First-principles data

At the PBEsol level, CuLiFrPo₂ [#119] shows a volume of the unit cell (10 atoms) of 310.5 Å³ and a volume per atom of 31.05 Å³.
At the PBE level, HfZr₂CN₂ [#156] shows a cell volume V (Z = 2) of 147.8 Å³ and a volume per atom of 12.31 Å³.
At the r²SCAN level, intermetallic Y₃Cu₅ [#62] shows a unit cell volume (32 atoms) of 599.0 Å³.
According to PET-MAD-S 1.6 (machine-learned potential), Nb2MoSi2 [P4/mbm] has a unit cell volume (Z = 2) of 153.4 Å³.
According to PBEsol, the strontium bismuth oxide Sr₂BiO₂ [#139] has a cell volume V of 225.8 Å³ and a number of formula units Z of 2.
At the PET-MAD-S 1.6+D3(BJ) (machine-learned potential) level, alpha-Si3N4 [P31c] shows a unit-cell volume of 289.8 Å³ and a number of formula units Z of 4.
At the r²SCAN level, Ag₂HSeI [#11] shows a volume of the conventional unit cell of 250.6 Å³ and a number of atoms in the cell of 10.
At the PBEsol level, the scandium zirconium tantalum oxide ScZrTaO₆ [#102] shows a unit cell volume (18 atoms) of 217.3 Å³.
According to r²SCAN, the gold zirconium nitride AuZr₆N₄ [#63] has a unit-cell volume (44 atoms) of 641.5 Å³ and a volume per atom of 14.58 Å³.
At the r²SCAN level, intermetallic AgCuGa₄ [#123] shows a volume of the conventional unit cell (Z = 1) of 104.6 Å³ and a volume per atom of 17.43 Å³.
According to SevenNet-0 (machine-learned potential), the barium iridium chloride BaIrCl₆ [#166] has a volume of the unit cell (hexagonal axes, 24 atoms) of 645.5 Å³ and a volume per atom of 26.90 Å³.
At the SevenNet-l3i5 (machine-learned potential) level, the tantalum niobium vanadium nitride Ta₃Nb₄VN₈ [#8] shows a cell volume V of 346.8 Å³, a number of formula units Z of 2 and a volume per atom of 10.84 Å³.